Within DFT (r2SCAN), ThRh2In2 [Cmc21] is found to have a volume of the conventional unit cell of 424.2 Å³ and a number of atoms in the cell of 20.
Within hybrid DFT (HSE06), Fe5Co2Pt [R3m] is found to have a volume of the conventional unit cell (hexagonal axes) of 304.2 Å³, a number of atoms in the cell of 24 and a volume per atom of 12.68 Å³.
PbHg3Te4 [I-42m] was studied in r²SCAN+rVV10, where its volume of the conventional unit cell equals 603.5 Å³, its number of formula units Z equals 2 and its volume per atom equals 37.72 Å³.
Within MACE-MPA-0 (machine-learned potential), Ca2CeAgS4 [P2/m] is found to have a volume of the conventional unit cell (Z = 1) of 184.9 Å³.
GdCo4B4 [P4_2/nmc, no. 137] was studied in PBE+U, where its volume of the conventional unit cell (Z = 2) equals 176.8 Å³.
Within DFT (r2SCAN), Rb3Ac3PuO8 [R-3m, no. 166] is found to have a volume of the conventional unit cell (hexagonal axes) of 984.6 Å³, a number of formula units Z of 3 and a volume per atom of 21.88 Å³.
NaTiPO5 [C2/c, no. 15] was studied in SevenNet-0+D3(BJ) (machine-learned potential), where its volume of the conventional unit cell (32 atoms) equals 361.3 Å³ and its volume per atom equals 11.29 Å³.
Within DFT (PBEsol), Au5Sn [R32] is found to have a volume of the conventional unit cell (hexagonal axes, 18 atoms) of 321.5 Å³ and a volume per atom of 17.86 Å³.
Within r²SCAN+U, Mn3F7 [P-1] is found to have a volume of the conventional unit cell (Z = 2) of 252.2 Å³ and a volume per atom of 12.61 Å³.
Ti3Mo5 [Cmmm] was studied in hybrid DFT (HSE06), where its volume of the conventional unit cell equals 247.3 Å³, its number of formula units Z equals 2 and its volume per atom equals 15.46 Å³.
SrTeO3 [P2_1/c, no. 14] was studied in r²SCANh, where its volume of the conventional unit cell (Z = 16) equals 1363 Å³.
Ag2GeS2Se [Cmc2_1, no. 36] was studied in DFT (PBEsol), where its volume of the conventional unit cell equals 545.4 Å³, its number of atoms in the cell equals 24 and its volume per atom equals 22.73 Å³.
Within BLYP, MoO2 [Fd-3m, no. 227] is found to have a volume of the conventional unit cell (Z = 16) of 660.5 Å³ and a volume per atom of 13.76 Å³.
CsH2PO4 [P2_1, no. 4] was studied in DFT (r2SCAN), where its volume of the conventional unit cell equals 234.7 Å³ and its number of atoms in the cell equals 16.
Within r²SCAN+rVV10, YBiIn2O6 [R3, no. 146] is found to have a volume of the conventional unit cell (hexagonal axes) of 413.1 Å³ and a number of atoms in the cell of 30.
Within GFN1-xTB (tight binding), Zr2SeS [Pc, no. 7] is found to have a volume of the conventional unit cell (8 atoms) of 167.5 Å³.
BiSb3In4O12 [Pm, no. 6] was studied in DFT (r2SCAN), where its volume of the conventional unit cell (20 atoms) equals 270.8 Å³.
GdYMn2Fe2Si4 [C222, no. 21] was studied in hybrid DFT (HSE06) (remark: doubtful), where its volume of the conventional unit cell equals 340.9 Å³ and its number of formula units Z equals 2.
Within DFT-LDA, Cd3PbS4 [Pm-3m, no. 221] is found to have a volume of the conventional unit cell (8 atoms) of 166.0 Å³ and a volume per atom of 20.75 Å³.
Within PBE+D3(BJ), GaP [R-3m, no. 166] is found to have a volume of the conventional unit cell (hexagonal axes) of 248.7 Å³ and a number of formula units Z of 6.
Within DFT (r2SCAN), Sr2In2Al2Te5Se3 [P1, no. 1] is found to have a volume of the conventional unit cell of 466.5 Å³ and a number of atoms in the cell of 14.
Y6GaS4 [Cmcm, no. 63] was studied in DFT (r2SCAN), where its volume of the conventional unit cell (44 atoms) equals 1010 Å³.
CdZnS2 [R3m, no. 160] was studied in Stillinger-Weber (force field), where its volume of the conventional unit cell (hexagonal axes) equals 265.9 Å³ and its number of formula units Z equals 3.
HfGe3Si2N8 [Pm, no. 6] was studied in PET-OMat-S+D3(BJ) (machine-learned potential), where its volume of the conventional unit cell (14 atoms) equals 175.1 Å³.